## Ir2La3O (C2/c)
r²SCAN results
interband ε2 (0.5 eV): 33
interband ε2 (0.75 eV): 21
interband ε2 (1 eV): 21
interband ε2 (1.25 eV): 20
interband ε2 (1.5 eV): 16
interband ε2 (2 eV): 13

## InFeBa2O5 (Imma), T/K = 300
r2SCAN+U results
cubic forces at classical thermal displacements percent of harmonic: 18
four phonon percent of heat carrying phonons scattering: 14
tunnelling percent of conductivity: 18

## BaGe2P2 (P42mc)
r²SCAN results
largest shear thickness coupling k2: 0.1 %
largest clamped film e31f: 0.07 C/m²
largest harvesting figure: 0 GPa

## PtY3Rb3O8 (R-3m)
r2SCAN shifted to the HSE06 gap results
refractive index at 589 nm (across c): 1.97
refractive index at 589 nm (along c): 1.83